Calculated properties

Formula & Space group & Functional & Result \\
\hline
AlCdAsTe & #160 & SevenNet-l3i5 (machine-learned potential) & conventional cell volume (hexagonal axes) 348.4 Å³; number of formula units Z 3; volume per atom 29.03 Å³ \\
AlGa$_3$AsSbP$_2$ & #25 & DFT-HSE06 & conventional cell volume 183.8 Å³; number of formula units Z 1; volume per atom 22.98 Å³ \\
Pd2AuSn & P4/mmm & DFT-HSE06 & conventional cell volume 135.1 Å³; number of atoms in the cell 8 \\
NbHfBa$_2$O$_6$ & #123 & PET-MAD-S 1.6 (machine-learned potential) & conventional cell volume 141.9 Å³; number of formula units Z 1 \\
Al$_2$NiCo$_3$ & #8 & PET-OMat-S (machine-learned potential) & conventional cell volume 139.6 Å³; number of formula units Z 2 \\
In$_2$LiRbF$_6$ & #160 & r2SCAN+rVV10 & conventional cell volume (hexagonal axes) 432.0 Å³; number of formula units Z 3; volume per atom 14.40 Å³ \\
KMgP & P4/nmm & PET-OMAD-S (machine-learned potential) & conventional cell volume 147.0 Å³; number of formula units Z 2 \\
Y$_6$Ge$_2$BiTe$_3$ & #12 & r2SCAN+rVV10 & conventional cell volume 680.4 Å³; number of atoms in the cell 24 \\